According to r²SCAN with HSE06 band edges, Ga on Cu's site in CuAuGa2O4 [P-6m2] (remark: further charges may be stable) has a transition level above valence band (+2/+1) of 0.14 eV, a transition level below conduction band (+2/+1) of 1.35 eV, a transition level above valence band (+1/0) of 0.72 eV and a transition level below conduction band (+1/0) of 0.77 eV.

At the HSE06 hybrid DFT level, a substitutional C impurity at the N site (C$_\text{N}$) in N$_6$Zn [P2$_1$/c, no. 14] (at (0.41, 0.57, 0.82) on a 4e lattice site) shows a transition level above valence band (0/-1) of 1.54 eV and a transition level below conduction band (0/-1) of 3.37 eV.

According to HSE06 hybrid DFT, the Mg–Mg complex (Mg$_\text{Ti}$–Mg$_\text{Ti}$) in rutile O$_2$Ti (remark: sensitive to the host's soft mode; the host may rearrange around Mg_Ti–Mg_Ti(0); Mg_Ti–Mg_Ti(-4) may not be converged) has a transition level above valence band (0/-4) of 0.64 eV and a transition level below conduction band (0/-4) of 2.74 eV.

According to r²SCAN with HSE06 band edges, interstitial Lu (Lu$_\text{i}$) in M'-LuO$_4$Ta has a transition level above valence band (+3/+2) of 4.09 eV and a transition level below conduction band (+3/+2) of 1.66 eV.

At the r²SCAN with HSE06 band edges level, a F vacancy defect (v$_\text{F}$) in podlesnoite (BaC$_2$Ca$_2$F$_2$O$_6$) (remark: further charges may be stable) shows a transition level above valence band (+1/0) of 5.24 eV, a transition level below conduction band (+1/0) of 1.54 eV, a transition level above valence band (0/-1) of 6.55 eV and a transition level below conduction band (0/-1) of 0.22 eV.

At the r²SCAN with HSE06 band edges level, interstitial H (H$_\text{i}$) in AgLa$_3$Se$_7$Si [P6$_3$, no. 173] shows a transition level above valence band (+1/-1) of 1.14 eV and a transition level below conduction band (+1/-1) of 1.22 eV.

At the r²SCAN+rVV10 with HSE06 band edges level, interstitial H (H$_\text{i}$) in AsBa$_2$BrSe$_3$ [Pnma, no. 62] shows a transition level above valence band (+1/0) of 1.24 eV, a transition level below conduction band (+1/0) of 1.35 eV, a transition level above valence band (0/-1) of 1.34 eV and a transition level below conduction band (0/-1) of 1.26 eV.

At the HSE06 hybrid DFT level, an O vacancy defect (v$_\text{O}$) in low-temperature monoclinic BaBiO$_3$ [P2$_1$/c, no. 14] (at (0.21, 0.73, 0.46) on a 4e lattice site) (remark: further charges may be stable) shows a transition level above valence band (+2/0) of 0.29 eV and a transition level below conduction band (+2/0) of 0.41 eV.

At the HSE06 hybrid DFT level, the Mg–vacancy complex (Mg$_\text{Zn}$–v$_\text{Zn}$) in zincite (OZn) shows a transition level above valence band (+1/0) of 0.34 eV, a transition level below conduction band (+1/0) of 2.19 eV, a transition level above valence band (0/-1) of 0.73 eV, a transition level below conduction band (0/-1) of 1.80 eV, a transition level above valence band (-1/-2) of 1.09 eV and a transition level below conduction band (-1/-2) of 1.44 eV.

At the PBE0 level, the Sc–Sr complex (Sc$_\text{Hf}$–Sr$_\text{Hf}$) in ordered Hf$_{0.5}$Zr$_{0.5}$O$_2$ [Pc, no. 7] (chemically ordered alloy) (remark: the host may rearrange around Sc_Hf–Sr_Hf(+1)) shows a transition level above valence band (+1/0) of 1.04 eV.

According to DD-RSH-CAM, antisite S on the Zn sublattice (S$_\text{Zn}$) in 4H-SZn [P6$_3$mc, no. 186] (Wyckoff position 2b at (1/3, 2/3, 0.25)) has a transition level above valence band (+2/+1) of 0.66 eV, a transition level below conduction band (+2/+1) of 3.46 eV, a transition level above valence band (+1/0) of 1.19 eV, a transition level below conduction band (+1/0) of 2.94 eV, a transition level above valence band (0/-1) of 2.53 eV and a transition level below conduction band (0/-1) of 1.59 eV.

At the HSE06 hybrid DFT level, a P vacancy defect (v$_\text{P}$) in WZ InP (remark: further charges may be stable) shows a transition level above valence band (+3/+1) of 0.12 eV, a transition level below conduction band (+3/+1) of 1.35 eV, a transition level above valence band (+1/-1) of 1.04 eV and a transition level below conduction band (+1/-1) of 0.44 eV.

According to HSE06 hybrid DFT, a substitutional Cl impurity at the O site (Cl$_\text{O}$) in ordered Hf$_{0.25}$Zr$_{0.75}$O$_2$ [I$\bar{4}$2m, no. 121] (Wyck. 8i, x/a = 0.25, y/b = 0.25, z/c = 0.85) has a transition level above valence band (+1/-1) of 5.03 eV and a transition level below conduction band (+1/-1) of 0.81 eV.

At the DD-RSH-CAM level, a substitutional W impurity at the Al site (W$_\text{Al}$) in α-Al$_2$O$_3$ shows a transition level above valence band (0/-1) of 8.56 eV and a transition level below conduction band (0/-1) of 1.50 eV.

According to r²SCAN+rVV10 with HSE06 band edges, a substitutional Cl impurity at the Te site (Cl$_\text{Te}$) in alpha-GeTe [R3m, no. 160] (remark: further charges may be stable) has a transition level above valence band (+1/0) of 0.72 eV and a transition level below conduction band (+1/0) of 0.00 eV.

At the HSE06 hybrid DFT level, Sb on Se's site in ternary skutterudite Rh2Ge3Se3 [R-3] (site 18f at 0.02 0.19 0.33) shows a transition level above valence band (0/-1) of 0.00 eV and a transition level below conduction band (0/-1) of 0.97 eV.

At the DD-RSH-CAM level, a substitutional Sn impurity at the In site (Sn$_\text{In}$) in ordered In$_{1.5}$Al$_{0.5}$O$_3$ [R$\bar{3}$, no. 148] (remark: further charges may be stable) shows a transition level above valence band (+1/0) of 4.52 eV and a transition level below conduction band (+1/0) of 0.03 eV.

At the HSE06 hybrid DFT level, As on Se's site in K3NbSe4 [Pnma] (site 4c at 0.48 0.25 0.08) (remark: further charges may be stable) shows a transition level above valence band (0/-1) of 1.20 eV and a transition level below conduction band (0/-1) of 1.46 eV.

According to DD-RSH-CAM, a substitutional Cl impurity at the O site (Cl$_\text{O}$) in triclinic CaO$_5$Si$_2$ (Wyck. 2i, x/a = 0.07, y/b = 0.2, z/c = 0.39) has a transition level above valence band (+1/-1) of 6.40 eV and a transition level below conduction band (+1/-1) of 2.58 eV.

At the HSE06 hybrid DFT level, Cu vacancy in Cu3Ga3Te4Se2 [C2] (site 4c at 0.04 0 0.29) shows a transition level above valence band (0/-1) of 0.03 eV and a transition level below conduction band (0/-1) of 1.28 eV.

According to HSE06 hybrid DFT, Mg on Li's site in Li4SrP2 [R-3m] (site 6c at 0 0 0.14) has a transition level above valence band (+1/0) of 1.62 eV and a transition level below conduction band (+1/0) of 0.03 eV.

At the r²SCAN with HSE06 band edges level, a Sr vacancy defect (v$_\text{Sr}$) in AsCuSr [P6$_3$/mmc, no. 194] shows a transition level above valence band (0/-1) of 0.01 eV, a transition level below conduction band (0/-1) of 0.53 eV, a transition level above valence band (-1/-2) of 0.04 eV and a transition level below conduction band (-1/-2) of 0.50 eV.

At the PBE0 level, the Zr–vacancy complex (Zr$_\text{Y}$–v$_\text{O}$) in cubic O$_3$Y$_2$ [Ia$\bar{3}$, no. 206] shows a transition level above valence band (+3/+2) of 3.24 eV, a transition level above valence band (+2/+1) of 4.13 eV, a transition level above valence band (+1/0) of 5.35 eV, a transition level above valence band (0/-1) of 5.68 eV and a transition level above valence band (-1/-2) of 5.97 eV.

According to r²SCAN+rVV10 with HSE06 band edges, Li on Zn's site in ZnInGeAs3 [Cm] has a transition level above valence band (0/-1) of 0.05 eV and a transition level below conduction band (0/-1) of 0.26 eV.

According to HSE06 hybrid DFT, interstitial Ta (Ta$_\text{i}$) in natrotantite (Na$_2$O$_{11}$Ta$_4$) has a transition level above valence band (+5/+3) of 3.67 eV, a transition level below conduction band (+5/+3) of 1.34 eV, a transition level above valence band (+3/+2) of 4.16 eV, a transition level below conduction band (+3/+2) of 0.85 eV, a transition level above valence band (+2/+1) of 4.19 eV and a transition level below conduction band (+2/+1) of 0.83 eV.

According to r²SCAN with HSE06 band edges, a substitutional Al impurity at the Sn site (Al$_\text{Sn}$) in BaF$_6$Sn [R$\bar{3}$, no. 148] (remark: further charges may be stable) has a transition level above valence band (0/-1) of 3.33 eV and a transition level below conduction band (0/-1) of 4.51 eV.

At the r²SCAN with HSE06 band edges level, antisite Li on the Nb sublattice (Li$_\text{Nb}$) in ilmenite-type LiNbO$_3$ [R$\bar{3}$, no. 148] (remark: further charges may be stable) shows a transition level above valence band (+1/0) of 2.10 eV, a transition level below conduction band (+1/0) of 3.39 eV, a transition level above valence band (0/-4) of 2.22 eV and a transition level below conduction band (0/-4) of 3.28 eV.

At the r²SCAN+rVV10 with HSE06 band edges level, a substitutional Ni impurity at the Ge site (Ni$_\text{Ge}$) in ordered GeTe$_{0.75}$Se$_{0.25}$ [R3m, no. 160] (9b position, fractional coordinates 0.16, 0.84, 0.33) shows a transition level above valence band (0/-2) of 0.20 eV and a transition level below conduction band (0/-2) of 0.29 eV.

At the HSE06 hybrid DFT level, a substitutional F impurity at the S site (F$_\text{S}$) in In$_2$S$_4$Sr [Fddd, no. 70] (32h site at (0.0, 0.09, 0.5)) (remark: further charges may be stable) shows a transition level above valence band (+1/-1) of 2.52 eV and a transition level below conduction band (+1/-1) of 0.70 eV.

At the HSE06 hybrid DFT level, a substitutional C impurity at the O site (C$_\text{O}$) in wollastonite (CaO$_3$Si) [P$\bar{1}$, no. 2] (Wyck. 2i, x/a = 0.27, y/b = 0.32, z/c = 0.28) shows a transition level above valence band (+4/+3) of 1.05 eV, a transition level below conduction band (+4/+3) of 5.62 eV, a transition level above valence band (+1/0) of 2.94 eV, a transition level below conduction band (+1/0) of 3.72 eV, a transition level above valence band (0/-1) of 3.86 eV and a transition level below conduction band (0/-1) of 2.81 eV.

At the HSE06 hybrid DFT level, interstitial H (H$_\text{i}$) in Ba$_2$HfO$_4$ [I4/mmm, no. 139] shows a transition level above valence band (+1/-1) of 3.31 eV and a transition level below conduction band (+1/-1) of 1.54 eV.

According to r²SCAN+rVV10 with HSE06 band edges, N on Te's site in Cd4Te3Se [Pmm2] (site 2g at 0 0.26 0.76) has a transition level above valence band (0/-1) of 0.04 eV and a transition level below conduction band (0/-1) of 1.35 eV.